{"compound": "2H-WSe2", "system": "W vacancy (VW)", "method": "HSE06", "remark": "shallow levels aren't counted", "highest stable charge [e]": 0, "lowest stable charge [e]": -3}
{"compound": "4H-SiC", "system": "defect pair of a P atom occupying a Si lattice site and an interstitial H atom (P_Si–H_i)", "method": "HSE06", "remark": "shallow levels aren't counted", "highest stable charge [e]": 2, "lowest stable charge [e]": 0}